La5RhS4 (space group I4/mmm)
functional: r2SCAN+rVV10
unscreened plasma energy of free electrons: 3.41 eV
least unscreened plasma energy over polarisations: 2.48 eV
lowest plasmon: 11.62 eV
plasmonic quality −ε1/ε2 at 633 nm: 0.35
sunlight absorbed by an opaque piece: 49 %
daylight through a 10 nm film: 67 %

Ti2RhPdGa2 (space group P-6m2)
functional: r²SCAN
unscreened plasma energy of free electrons: 4.33 eV
least unscreened plasma energy over polarisations: 3.67 eV
lowest plasmon: 16.07 eV
plasmonic quality −ε1/ε2 at 633 nm: 0.24
sunlight absorbed by an opaque piece: 41 %
daylight through a 10 nm film: 25 %

Ca2PdAs (space group P21/m)
functional: r²SCAN
unscreened plasma energy of free electrons: 2.19 eV
least unscreened plasma energy over polarisations: 1.23 eV
lowest plasmon: 12.71 eV
sunlight absorbed by an opaque piece: 60 %
daylight through a 10 nm film: 30 %
width of hyperbolic range: 0.11 eV

CaZn2AlSi (space group Imm2)
functional: r²SCAN
unscreened plasma energy of free electrons: 4.82 eV
least unscreened plasma energy over polarisations: 2.89 eV
lowest plasmon: 13.74 eV
sunlight absorbed by an opaque piece: 46 %
daylight through a 10 nm film: 20 %
width of hyperbolic range: 0.49 eV

Sc2NbAlB8 (space group P6/mmm)
functional: r²SCAN
unscreened plasma energy of free electrons: 4.20 eV
least unscreened plasma energy over polarisations: 3.92 eV
lowest plasmon: 21.38 eV
sunlight absorbed by an opaque piece: 46 %
daylight through a 10 nm film: 20 %
width of hyperbolic range: 0.00 eV

La4RhAgAu2 (space group R-3m)
functional: r²SCAN
unscreened plasma energy of free electrons: 4.25 eV
least unscreened plasma energy over polarisations: 4.03 eV
lowest plasmon: 10.91 eV
sunlight absorbed by an opaque piece: 43 %
daylight through a 10 nm film: 27 %
width of hyperbolic range: 0.00 eV

PrCd2 (space group P6/mmm)
functional: r²SCAN
unscreened plasma energy of free electrons: 4.77 eV
least unscreened plasma energy over polarisations: 4.06 eV
lowest plasmon: 10.45 eV
plasmonic quality −ε1/ε2 at 633 nm: 0.50
sunlight absorbed by an opaque piece: 41 %
daylight through a 10 nm film: 37 %

GdRh (space group Pm-3m)
functional: r²SCAN
unscreened plasma energy of free electrons: 3.93 eV
lowest plasmon: 11.27 eV
plasmonic quality −ε1/ε2 at 633 nm: 0.22
sunlight absorbed by an opaque piece: 42 %
daylight through a 10 nm film: 40 %
mean interband ε2 from 800 to 2500 nm: 42